- Sc2Co3Pt (space group No. 166): r²SCAN unsigned quadrupole coupling constant (QCC) of Co 40.5 MHz, frequency of the uppermost Co NQR line 8.30 MHz